Simulation summary

LiHSe [Amm2, #38] by rev-vdW-DF2 => density 2.683 g cm⁻³, nearest-neighbor distance averaged over all atoms 1.898 Å, cell parameter a 3.841 Å, unit cell dimension b 3.864 Å, mean bond length between the Li site and its 14 nearest neighbours 3.178 Å
amorphous La50Nb37Ba13 oxide by r2SCAN+rVV10 (remark: a learned potential made the glass) => density 5.58 g cm⁻³